[r²SCAN+rVV10] RbGeTaS₅ in P-1: C45 = -0.1 GPa, C46 = 0.2 GPa, C56 = -2.0 GPa
[r²SCAN+rVV10] CuBr₂ in C2/m: C44 = 5.7 GPa, C55 = 6.8 GPa, C66 = 11.6 GPa, C15 = 2.0 GPa, C25 = -0.8 GPa, C35 = 1.2 GPa